Simulation summary

Compound, Space group, Functional, Remark, Direct optical absorption onset E_onset at 1 μm⁻¹ [eV], Calculated E_onset − Eg [eV], Direct optical absorption onset E_onset at 10 μm⁻¹ [eV], Optical absorption coefficient for vertical transitions at a wavelength of 589 nm [per μm], Limiting efficiency of a 0.5-micrometre-thick solar cell based on the direct absorption spectrum [%]
Ba2InAlO5, "P63/mmc, #194", r2SCAN shifted to the HSE06 gap, -, 3.65, 0.22, 5.11, 0.00, 0.9
Na4OIBr, "I4mm, #107", r2SCAN shifted to the HSE06 gap, -, 3.61, 0.06, 5.29, 0.00, 0.8
Na2CoO3, C2/m, r2SCAN+U shifted to the HSE06 gap, -, 2.86, 0.12, 3.22, 0.00, 5.9
Na2GaBS4, I-4, r2SCAN shifted to the HSE06 gap, -, 4.43, 0.14, 4.82, 0.00, 0.0
Sr2PN3, "Cmce, #64", r2SCAN shifted to the HSE06 gap, -, 3.72, 0.33, 4.16, 0.00, 0.5
CsYCdBr6, "P312, #149", r2SCAN+rVV10 shifted to the HSE06 gap, -, 4.77, 0.11, 5.12, 0.00, 0.0
γ-nitrogen (N), -, r2SCAN+rVV10 shifted to the HSE06 gap, -, 9.80, 0.68, 10.24, 0.00, 0.0
InP4N7, "Pmn21, #31", r2SCAN shifted to the HSE06 gap, -, 3.98, 0.21, 4.20, 0.00, 0.1
Li3CeS3, R-3, r2SCAN shifted to the HSE06 gap, -, 3.48, 0.04, 5.88, 0.00, 0.8
Cs2SrI2Cl2, I4/mmm, r2SCAN+rVV10 shifted to the HSE06 gap, -, 5.31, 0.04, 5.85, 0.00, 0.0
Pb2Cu(OH)4Cl2, "P4mm, #99", r2SCAN+rVV10 shifted to the HSE06 gap, -, 4.26, 0.44, 4.29, 0.00, 0.0
Cs2LuP2S7, "C2, #5", r2SCAN+rVV10 shifted to the HSE06 gap, -, 3.60, 0.27, 4.51, 0.00, 1.1
RaBi2F8, "C2/m, #12", r2SCAN shifted to the HSE06 gap, -, 6.23, 0.55, 6.30, 0.00, 0.0
Rb3SiF7, P4/mbm, r2SCAN shifted to the HSE06 gap, -, 8.17, 0.12, 10.36, 0.00, 0.0
Li3BO3 (lithium orthoborate), "P21/c, #14", r2SCAN shifted to the HSE06 gap, -, 7.93, 0.66, 8.66, 0.00, 0.0
BaCaCr2O8, "P-3m1, #164", r2SCAN shifted to the HSE06 gap, -, 4.24, 0.05, 4.38, 0.00, 0.0
CsAlW2O8 (cesium aluminum tungstate), "P-3m1, #164", r2SCAN shifted to the HSE06 gap, -, 6.40, 0.10, 6.53, 0.00, 0.0
PbMgZnF6, "P-31c, #163", r2SCAN shifted to the HSE06 gap, -, 6.46, 0.31, 6.62, 0.00, 0.0
SrIn2Cl4, C2/m, r2SCAN+rVV10 shifted to the HSE06 gap, -, 3.74, 0.42, 4.17, 0.00, 0.5
hexagonal gadolinium indate, -, r2SCAN shifted to the HSE06 gap, -, 3.81, 0.37, 4.57, 0.00, 0.3
K6CuF12, R-3, r2SCAN shifted to the HSE06 gap, -, 3.75, 0.73, 5.00, 0.00, 0.9
Bi(CO3)F, "P-62m, #189", r2SCAN shifted to the HSE06 gap, -, 5.58, 0.69, 5.75, 0.00, 0.0
YCoB5O10, "P21/c, #14", r2SCAN+U shifted to the HSE06 gap, -, 5.06, 0.01, 7.71, 0.00, 0.0
CsTmO2, "R-3m, #166", r2SCAN shifted to the HSE06 gap, 4f levels left out, 4.16, 0.27, 6.07, 0.00, 0.0
Ca2MnHfO6, "P21/c, #14", r2SCAN+U shifted to the HSE06 gap, -, 3.74, 0.02, 3.86, 0.00, 0.4
NaCSO3Cl3·H2O, "P21/c, #14", r2SCAN+rVV10 shifted to the HSE06 gap, -, 6.50, 0.22, 6.99, 0.00, 0.0
CaGa2As2O7, "R32, #155", r2SCAN shifted to the HSE06 gap, -, 5.46, 0.15, 5.46, 0.00, 0.0
KBi(SO4)2, "R32, #155", r2SCAN shifted to the HSE06 gap with spin–orbit coupling, -, 4.67, 0.06, 4.67, 0.00, 0.0
CaPu(PO4)2, "C2/m, #12", r2SCAN shifted to the HSE06 gap, -, 3.17, 0.42, 4.45, 0.00, 2.7
Rb2PmBiS4, "P2/m, #10", r2SCAN+rVV10 shifted to the HSE06 gap, 4f levels left out, 3.07, 0.34, 3.62, 0.00, 3.7
NaMn2Mo2O10H3, "C2/m, #12", r2SCAN+U shifted to the HSE06 gap, -, 3.51, 0.02, 3.77, 0.00, 1.2
Tl3TaSeS3, "R3m, #160", r2SCAN+rVV10 shifted to the HSE06 gap, -, 2.92, 0.07, 3.13, 0.00, 5.7